DFT results

| Formula | Symmetry | System | Theory | Remark | Result |
|---|---|---|---|---|---|
| barium metaantimonate | #162 | K_{Ba} | r²SCAN with HSE06 band edges | further charges may be stable | unpaired electrons (charge 0) 1; unpaired electrons (charge -1) 0.00 |
| Ga27As26N | #1 | Vac_{Ga}, Wyckoff position 1a (0.52, 0.04, 0.84) | r²SCAN with HSE06 band edges | - | unpaired electrons (charge +1) 0.00; unpaired electrons (charge -2) 1; unpaired electrons (charge -3) 0.00 |